Simulation summary

Task: estimate the a thermal average over PBEsol's bands (fitted to HSE06's) result for Ga4As3P (P-43m).
Answer: m*<sub>cond</sub> (electrons, HSE06 bands) 0.086 m_e